DFT results

formula	space group	system	expt.	theory	result
KAlHF3	P4bm	-	-	r²SCAN+rVV10	crystal density 2.72 g cm⁻³; signed distance to the hull of all other phases (positive above) 22 meV per atom; E_coh 4.43 eV per atom
NbFe4Al8	I4/mmm	-	-	r2SCAN	crystal density 4.93 g cm⁻³; signed distance to the hull of all other phases (positive above) 22 meV per atom; E_coh 4.44 eV per atom; N(EF) 0.44 per eV per atom
La3ThAs4	Pm-3m	-	-	r2SCAN	crystal density 6.81 g cm⁻³; signed distance to the hull of all other phases (positive above) 13 meV per atom; E_coh 5.45 eV per atom; N(EF) 0.25 per eV per atom
BaBiI	P4/nmm	-	-	r²SCAN+rVV10	crystal density 6.80 g cm⁻³; signed distance to the hull of all other phases (positive above) 6 meV per atom; E_coh 3.57 eV per atom; N(EF) 0.13 per eV per atom
RbTlSbF5	Cm	-	-	r²SCAN+rVV10	crystal density 5.92 g cm⁻³; signed distance to the hull of all other phases (positive above) 19 meV per atom; E_coh 3.85 eV per atom
TlAs4O6F	P1	-	-	rev-vdW-DF2	crystal density 4.73 g cm⁻³
Sc4Ag2ZnSn2	P-3m1	-	-	r2SCAN	crystal density 6.12 g cm⁻³; signed distance to the hull of all other phases (positive above) 167 meV per atom; E_coh 3.69 eV per atom; N(EF) 0.54 per eV per atom
TlAlTe2	C2	nonmagnetic calculation	-	r2SCAN	crystal density 5.66 g cm⁻³; E_coh 3.06 eV per atom
rock-salt YAs	-	-	density 5.59 g/cm³ (298 K), cohesive energy 1043 kJ/mol, or 5.405 eV per atom (heats of formation)	PBE	crystal density 5.51 g cm⁻³; signed distance to the hull of all other phases (positive above) -373 meV per atom; E_coh 5.15 eV per atom; N(EF) 0.11 per eV per atom
Nb	Im-3m	-	density 8.6 g/cm³ (bcc, 293 K), cohesive energy 720.7 kJ/mol	r2SCAN	crystal density 8.57 g cm⁻³; E_coh 6.43 eV per atom; N(EF) 1.42 per eV per atom
Li5NCl2	Immm	-	-	r2SCAN	crystal density 1.62 g cm⁻³; signed distance to the hull of all other phases (positive above) 6 meV per atom; E_coh 3.18 eV per atom
MoCl3	R-3c	-	MoCl3 (monoclinic): density 3.74 g/cm³ (298 K)	r²SCAN+U+rVV10	crystal density 3.73 g cm⁻³; signed distance to the hull of all other phases (positive above) 66 meV per atom